Simulation summary

Crystal; Symmetry; Case; Method; Result
CaPtCuGa2; P4/nmm, #129; -; DFT (r2SCAN); maximum ρλ over the transport axes 28.0 ×10⁻¹⁶ Ω m²
Mg6Ag5Sn; Immm; -; DFT (r2SCAN); "reflectance (λ = 450 nm) 80 %; reflectance (λ = 550 nm) 80 %; reflectance (λ = 633 nm) 78 %; reflectance (λ = 650 nm) 77 %"
ordered Mg0.5Zn0.5Se; P3m1, #156; -; r2SCAN+rVV10 shifted to the HSE06 gap; "refractive index for 589 nm light polarised normal to the c axis 2.40; refractive index along the c axis at 589 nm 2.38"
Y2Rh2Bi; P4/mbm; -; DFT (r2SCAN); atomic volume 22 A^3/atom
NiPt3Al4; R3, #146; -; DFT (r2SCAN); maximum ρλ over the transport axes 37.8 ×10⁻¹⁶ Ω m²
Ca3Zn8In3; Immm, #71; -; DFT (r2SCAN); K0 58 GPa
HfN(100)/NbIr(110) junction; -; -; r2SCAN+rVV10; "ideal work of separation 3.45 J/m²; shortest interatomic distance across the interface 2.49 angstrom; contact potential difference (CPD) -2.07 eV"
SmLuS3; Cmcm, #63; -; DFT (r2SCAN); atomic volume 23 A^3/atom
CoO(100)/AlInAs2(001) [zincblende (100)] heterojunction; -; -; r2SCAN+rVV10 with HSE06 band edges; "valence band offset (film relative to the substrate) -0.86 eV; conduction band offset (film relative to the substrate) 1.36 eV"
CsCdPO4; P21, #4; -; DFT (r2SCAN); "Ps 5.5 μC cm⁻²; upper bound on the polarization switching barrier 15.5 meV per atom; upper bound to the double-well depth of the polar distortion 8.4 meV per atom; upper limit of the intrinsic coercive field 49.6 MV/cm; total-energy difference E(nonpolar reference) − E(polar) 15.5 meV per atom"
ordered Zr0.5Hf0.5V2; F-43m, #216; at the lattice parameters of ZrV4W; PET-MAD-S 1.6 (machine-learned potential); lowest Γ-point phonon frequency excluding acoustic modes (imaginary reported as negative) 142.5 cm-1
TaPdAl2; P4/mmm, #123; -; DFT (r2SCAN); atomic volume 15 A^3/atom
Sc3BiSb2; Immm, #71; -; r2SCAN+rVV10; "shear modulus of elasticity 40.2 GPa; Young's modulus E 101 GPa; Poisson's ratio 0.26; crystal density 6.33 g/cm³; bulk modulus (K) 70.2 GPa; universal anisotropy index A^U 1.1"
ZrCu2Zn(111) surface; Fm-3m, #225; terminated by a half-occupied layer of Cu, with Zn beneath and, on the other side, terminated by a half-occupied layer of Cu, with Zr beneath; DFT (r2SCAN); "mean surface excess energy per unit area 1.94 J/m²; azimuthally averaged mean surface stress (tensile > 0) 1.8 N/m"
PdGaAl; F-43m; -; r2SCAN+rVV10; atomic volume 17 A^3/atom
EuAl2GaSi; I4mm, #107; -; hybrid DFT (HSE06); K0 63 GPa